DFT results

NaLiCdTiO4 (I-4), -3% biaxial strain in the (001) plane by GGA-PBEsol => volume per atom 13 Å³ per atom
(100) half-Heusler TiNiSb surface by r²SCAN+rVV10 => electron work function 4.1 eV
ZnInAsTe (R3m), Sn on In's site by HSE06 hybrid DFT => (0/+1) level relative to the valence band maximum 1.01 eV, (0/+1) level's depth below the conduction band minimum 0.00 eV
FeAgAl2 (P4/mmm) by r2SCAN meta-GGA => Al quadrupolar coupling magnitude 3.14 MHz, highest Al NQR frequency 0.943 MHz
AgScPaS4 (Imma) by r2SCAN meta-GGA => largest spin magnetic moment in an atom-centered sphere 0.90 μ_B, energy of the lowest competing magnetic order relative to the lowest altermagnetic order -2.1 meV per magnetic atom
Ga5AlN2P4 (P3m1), -1.6% biaxial strain in the (11-20) plane by GGA-PBEsol => lowest q = 0 optical phonon frequency ν_opt (minus sign if imaginary) 48.06 cm^-1
MgAg2GeO4 (I-4) by MACE-MPA-0 (machine-learned potential) (remark: without LO-TO splitting) => highest optical phonon frequency at Γ 696 cm^-1
La2Ga2Ge (Cmcm) by r2SCAN meta-GGA => mean La Bader volume 24.9 Å^3, mean Ga Bader volume 22.9 Å^3, mean Ge Bader volume 29.6 Å^3
Cu2In2S3O (Cm) by r2SCAN meta-GGA => hole effective mass (harmonic mean over directions) 0.994 m0, highest Γ-point phonon frequency of the simulation cell 526.6 cm^-1, mixing energy relative to CuInO2 and CuInS2 in the R-3m structure 85.54 meV atom⁻¹
SrMg2PtZn (I4mm) by r2SCAN meta-GGA => reflectance (λ = 450 nm) 55 %, reflectance (λ = 550 nm) 71 %, reflectance (λ = 633 nm) 69 %, reflectance (λ = 650 nm) 69 %
BaVF6 (P-1) by r²SCAN+U => K/G 2.08, compressional wave velocity 3.85 km s⁻¹, transverse elastic wave velocity vt 2.08 km s⁻¹, average acoustic velocity 2.32 km s⁻¹, Debye characteristic temperature 288 K, glass limit of κ_lat 0.77 W m-1 K-1
zinc oxide (ZnO) (R3m) by r2SCAN meta-GGA => dNN(Zn–O) 1.97 Å
AgCu2GeF8 (P-1) by r2SCAN meta-GGA => logarithmic volume derivative of the magnetic moment -0.27, inverse volume compressibility 37.5 GPa
InGaAl4N4P2 (Cm) by GGA-PBEsol => bulk modulus K 128 GPa
Gd2Mo2O7 (I4_1/a) by r²SCAN+U (remark: not an altermagnet) => current spin polarization P (maximized over direction) 0.00 %, maximal altermagnetic spin-splitting energy 0.00 eV, mean altermagnetic spin-splitting energy ⟨ΔE⟩ 0.000 eV
YFe4Ge2 (P4_2/mnm) by r2SCAN meta-GGA => one-dimensional rms displacement of Y atoms at 0 K 0.038 Å, one-dimensional rms displacement of Fe atoms at 0 K 0.045 Å, one-dimensional rms displacement of Ge atoms at 0 K 0.040 Å